Simulation summary

| Compound | Symmetry | Method | Interband ε2 (3 eV) | Interband ε2 (5 eV) |
|---|---|---|---|---|
| cubic ZrRuSb | F-43m | r²SCAN | 28 | 14 |